Computed values

| Crystal | Symmetry | Theory | Result |
|---|---|---|---|
| indium aluminum gallium selenide In2AlGaSe4 | P1 | r2SCAN | unit cell volume 219.8 Å³; number of formula units Z 1 |
| LuHg2 intermetallic | I4/mmm | r2SCAN | conventional cell volume (Z = 2) 138.7 Å³; volume per atom 23.11 Å³ |
| manganosite (MnO) | - | PBE | unit cell volume 87.04 Å³; number of atoms in the cell 8; volume per atom 10.88 Å³ |
| Ta3IrGa5 intermetallic | P-62m | PET-OMat-S (machine-learned potential) | unit cell volume 146.1 Å³; number of formula units Z 1; volume per atom 16.23 Å³ |
| CNTaV | P6_3mc | r2SCAN | unit cell volume (8 atoms) 80.60 Å³ |
| hafnium niobium carbide HfNbC2 | R3m | HSE06 | unit cell volume (hexagonal axes) 144.2 Å³; number of atoms in the cell 12; volume per atom 12.02 Å³ |
| Cd3MnS2Se2 | R-3m | MACE-MPA-0 (machine-learned potential) | conventional cell volume (hexagonal axes) 515.4 Å³; number of formula units Z 3; volume per atom 21.47 Å³ |
| platinum selenide PtSe2 | P2_1/c | r2SCAN+D4 | unit cell volume 136.3 Å³; number of atoms in the cell 6 |
| Ag2CaNi2Si4Sr | C222 | vdW-DF-cx | unit cell volume 352.8 Å³; number of atoms in the cell 20; volume per atom 17.64 Å³ |
| bismuth copper nickel oxide BiCuNi2O6 | Cmmm | HSE06+D3 | unit cell volume 211.8 Å³; number of atoms in the cell 20; volume per atom 10.59 Å³ |
| SrAu4In intermetallic | F-43m | r2SCAN | unit cell volume 511.5 Å³; number of atoms in the cell 24; volume per atom 21.31 Å³ |
| Cu2TeSe | R3m | r2SCAN | unit cell volume (hexagonal axes) 268.6 Å³; number of atoms in the cell 12 |
| InAu7O4 | C2/m | PBE | unit cell volume 462.7 Å³; number of formula units Z 2 |
| Ca3Cd6BiSb2 | C2/m | HSE06 | cell volume V (24 atoms) 621.7 Å³; volume per atom 25.90 Å³ |
| B2InN3 | C2/m | rev-vdW-DF2 | cell volume 253.3 Å³; number of formula units Z 4 |
| C2Cl2O4Pb2 | C2/m | r2SCAN | volume of the unit cell 330.2 Å³; number of atoms in the cell 20 |
| potassium ruthenium iridium arsenide KRuIr3As4 | Pma2 | r2SCAN | cell volume (18 atoms) 442.4 Å³ |
| Cs2Rb2BaSrTh2O8 | Pma2 | r2SCAN | unit-cell volume (32 atoms) 665.9 Å³; volume per atom 20.81 Å³ |
| HfTaC2 | R-3m | r2SCAN | unit cell volume (hexagonal axes, Z = 3) 140.6 Å³ |
| thallium cobalt chloride TlCoCl3 | P6_3/mmc | PBEsol | unit-cell volume 226.3 Å³; number of formula units Z 2 |
| rubidium lithium bromide RbLi3Br4 | P6_3mc | r2SCAN+rVV10 | volume of the unit cell 485.4 Å³; number of atoms in the cell 16; volume per atom 30.34 Å³ |
| LiBa2CuBi2 | P-6m2 | PET-MAD-S 1.6+D3(BJ) (machine-learned potential) | cell volume (Z = 1) 187.4 Å³; volume per atom 31.23 Å³ |
| hafnium zirconium oxide HfZrO4 | P2_1/c | PBEsol | conventional cell volume 150.4 Å³; number of atoms in the cell 12 |
| In2AlNAs2 | P3m1 | LDA | cell volume 127.2 Å³; number of atoms in the cell 6 |
| barium indium silicide Ba3In2Si2 | Immm | r2SCAN | conventional cell volume (14 atoms) 477.1 Å³ |
| SiSn | P-3m1 | PBEsol | conventional cell volume 105.8 Å³; number of atoms in the cell 4 |
| Bi3Ga4InP2 | R3m | PET-MAD-S 1.6 (machine-learned potential) | volume of the conventional unit cell (hexagonal axes, 30 atoms) 847.9 Å³; volume per atom 28.26 Å³ |
| Hf2Nb3Pt intermetallic | R-3m | PBEsol | volume of the unit cell (hexagonal axes, Z = 3) 334.5 Å³ |
| strontium gallium platinum oxide SrGa2PtO6 | R-3 | LDA | unit cell volume (hexagonal axes, Z = 3) 396.4 Å³ |
| AlC2SiTi4 | P-6m2 | r2SCAN | volume of the unit cell 106.8 Å³; number of formula units Z 1 |
| rubidium zinc iodide RbZn2I5 | C2 | WC | volume of the conventional unit cell (Z = 2) 621.6 Å³ |
| Nd2InTe | Cmcm | r2SCAN | volume of the unit cell 504.3 Å³; number of formula units Z 4 |